DFT results

crystal	space group	method	S_vib(50 K) [J/(mol K)]	S_vib(100 K) [J/(mol K)]	S_vib(200 K) [J/(mol K)]	S_vib(298 K) [J/(mol K)]	S_vib(600 K) [J/(mol K)]	S_vib(1000 K) [J/(mol K)]	measured
PuBr3-type neodymium tribromide (NdBr3)	-	r²SCAN+rVV10	27.2	71.6	132.4	170.8	239.6	290.4	standard entropy = 194.1 J/(mol K) (298.15 K)
CaCuSi4O10 (calcium copper tetrasilicate)	P4/ncc, #130	r2SCAN	19	66	166	258	470	654	-
MgCoTeO6	P-31c	r²SCAN+U	5.4	24.3	80.1	135.0	263.7	371.7	-
Na4Al3Si3O12Cl	P-43n, #218	r2SCAN	28	110	276	416	736	1005	standard entropy = 848.07 J/(mol K) for Na8Al6Si6O24Cl2 (sodalite, 298.15 K)
TaCo2B4	Immm, #71	r2SCAN	2.8	18.2	60.9	102.2	199.5	282.8	-
MgP	P42/mnm, #136	r2SCAN	2.8	12.0	32.6	48.8	81.2	106.2	-
LiEuP4O12 (lithium europium tetraphosphate)	C2/c, #15	r2SCAN	22	76	187	286	520	727	-
Nd3Te4	I-43d	r²SCAN+rVV10	63.7	152.6	263.9	331.8	452.9	541.8	-